Computed values

Sr2AlSbTe5 (#36), at 300 K
functional: r2SCAN+rVV10
force from third-order IFCs as % of that from second-order IFCs at classical thermal displacements: 21
percentage contribution of four-phonon processes to the scattering of heat-carrying phonons: 10
wave-like tunneling share of κL in percent: 18

RaAgAmS3 (C2/m)
functional: r2SCAN+rVV10
⟨q_Bader⟩(Ag): 0.39 e
⟨q_Bader⟩(Ra): 1.50 e
⟨q_Bader⟩(Am): 1.73 e
⟨q_Bader⟩(S): -1.20 e

MnAlH6 (#148)
functional: HSE03
remark: doubtful: it relaxed to a cell whose proportions differ from the given one's by over 8%
frequency of the lowest Γ-point optical mode (negative values denote imaginary frequencies): 166.6 1/cm

C17H17NO5 (#2)
functional: r2SCAN+rVV10
⟨q_Bader⟩(C): 0.36 e
⟨q_Bader⟩(H): 0.07 e
⟨q_Bader⟩(O): -1.20 e
⟨q_Bader⟩(N): -1.29 e

YCu4Au3O12 (Im-3)
functional: r2SCAN shifted to the HSE06 gap
long-wavelength limit of the optical refractive index n∞: 3.41
electronic dielectric constant: 11.6
real part of the complex refractive index at 589 nm: 5.30
absorption threshold for vertical transitions at α = 1 μm⁻¹: 2.15 eV
calculated energy difference ΔE (absorption onset minus band gap): 0.20 eV
absorption threshold for vertical transitions at α = 10 μm⁻¹: 2.21 eV

Ta2Ni3S8 (#55), point defect Ni_Ta, in the growth that favours it most
functional: r2SCAN with HSE06 band edges
formation energy at the VBM for charge state +1: 1.36 eV
formation energy at the VBM for charge state 0: 1.65 eV
formation energy at the VBM for charge state -1: 2.58 eV
formation energy at the VBM for charge state -2: 4.11 eV

YSc2GeC (#123)
functional: r²SCAN
Ge-site Vzz: 5.08 ×10²¹ V/m²
ηQ(Ge): 0.00
magnitude of the Ge quadrupole coupling constant: 24.1 MHz
highest-frequency Ge NQR line: 4.01 MHz
C-site Vzz: 0.20 ×10²¹ V/m²
ηQ(C): 0.00

PtTeICl (P21/m)
functional: HSE
calculated minimum vertical gap between the valence and conduction bands: 1.15 eV
calculated Eg (with SOC): 0.51 eV
calculated lowest direct bandgap including spin-orbit interaction: 1.07 eV

SnSiP (Cmcm)
functional: r2SCAN+rVV10
⟨q_Bader⟩(Sn): 0.39 e
⟨q_Bader⟩(Si): 1.05 e
⟨q_Bader⟩(P): -1.44 e

Ag4BiP10 (R3m)
functional: r²SCAN
Bi-site Vzz: -34.9 ×10²¹ V/m²
ηQ(Bi): 0.00
magnitude of the Bi quadrupole coupling constant: 356 MHz
highest-frequency Bi NQR line: 59.3 MHz

LaScO2S (#99), conduction electrons
functional: HSE06 + SOC
maximum power factor divided by relaxation time at room temperature with a Seebeck coefficient magnitude of at least 100 μV/K: 7.1 ×10¹⁰ W/(m K² s)

SrPdBi3 (#31)
functional: r2SCAN+rVV10
elastic tensor component C11: 76.0 GPa
elastic tensor component C12: 48.9 GPa
elastic tensor component C13: 45.6 GPa
elastic tensor component C22: 68.6 GPa
elastic tensor component C23: 45.9 GPa
elastic tensor component C33: 85.7 GPa

ZnAlCrS4 (#74)
functional: HSE
calculated bandgap energy: 2.61 eV

Y3SbO7 (#63)
functional: r²SCAN
bulk modulus K: 170 GPa

RbNi(SeO4)2 (#148)
functional: r2SCAN+U
energy separation to the next valence band of the same spin: 0.15 eV

Sc4Ni2Pt (R-3m)
functional: r²SCAN
PDOS(EF) of scandium 3d orbitals per eV per atom of Sc: 0.59
PDOS(EF) of nickel 3d orbitals per eV per atom of Ni: 0.42
PDOS(EF) of platinum 5d orbitals per eV per atom of Pt: 0.18

CaMgAsCl (#166)
functional: r2SCAN + SOC
magnitude of the valence-band spin splitting: 0.00 meV
spin-splitting parameter α of the valence band: 0.00 eV Å
spin-splitting energy ΔE (CB): 0.00 meV
spin-splitting strength α in the conduction band: 0.00 eV Å

Hf3Au4Ge2 (#189)
functional: r²SCAN
σ_abs/V for a small spherical nanoparticle in water at λ = 400–700 nm: 8.9 μm²/μm³
σ_abs/V for a small spherical nanoparticle in water at λ = 700–1350 nm: 5.0 μm²/μm³

CsY(SeO4)2 (#147)
functional: HSE
calculated bandgap energy: 6.28 eV

aragonite CaCO3
functional: HSE
formation energy per atom: -2.33 eV/atom
experiment: formation enthalpy -1207.1 kJ/mol, or -2.5022 eV/atom (aragonite)

NpSbSe4 (#12)
functional: r2SCAN+rVV10
mean Np Bader volume: 20.1 Å³
mean Sb Bader volume: 20.6 Å³
mean Se Bader volume: 33.1 Å³

Pt3Ag2Cu (#164), +1% uniaxial strain along [11-20]
functional: HSE12s
average volume per atom: 15.3 A^3/atom

ordered GaSb0.5P0.5 (#122)
functional: r2SCAN+rVV10
net magnetic moment μ: 0.00 μ_B/atom

Co4RhNiAl6 (#44), +1% uniaxial strain along [001]
functional: HSE12s
net magnetic moment μ: 0.44 μ_B/atom

SrZrSbAsO8 (#8)
functional: GGA-PBEsol
calculated bandgap energy: 2.80 eV

Cs2SeF6 (P-3m1)
functional: r²SCAN
elastic tensor component C11: 45.7 GPa
elastic tensor component C12: 19.5 GPa
elastic tensor component C13: 15.7 GPa
elastic tensor component C33: 30.8 GPa
elastic tensor component C44: 12.2 GPa
elastic tensor component C14: -3.5 GPa

double perovskite Ca2CoWO6 (001), terminated by a half layer of Ca2O2 over 2 O
functional: r2SCAN+U
empty surface state depth below EC: 0.17 eV
average surface stress (fxx + fyy)/2 (positive in tension): 1.0 N/m

Ca3Pd2In3 (#189)
functional: r²SCAN
bare conduction-electron plasma energy Ep: 4.45 eV
lowest unscreened intraband plasma energy over electric-field directions: 3.59 eV
lowest volume plasmon energy Ep: 6.79 eV
−ε1/ε2 at 633 nm: 0.73
solar absorptance at zero transmittance: 30 %
visible transmittance T_vis at a film thickness of 10 nm: 36 %

Y2Rh4AlGe3 (#115)
functional: r²SCAN
⟨q_Bader⟩(Y): 1.80 e
⟨q_Bader⟩(Rh): -1.29 e
⟨q_Bader⟩(Al): 1.74 e
⟨q_Bader⟩(Ge): -0.07 e

Ba3Ce2O5Cl2 (#139)
functional: r2SCAN+U shifted to the HSE06 gap
ordinary refractive index at 589 nm: 2.01
n (E ∥ c, λ = 589 nm): 1.97

ZnSnO3, two-dimensional crystal
functional: HSE12s
calculated direct band gap: 0.485 eV

Bi2ScInO6 (#146)
functional: r²SCAN
Kurtz–Perry effective second-harmonic generation coefficient dKP: 7.37 pm/V
largest nonlinear optical coefficient d with fundamental and second harmonic polarised in the same direction: 9.23 pm/V
Miller's ratio: 0.089 pm/V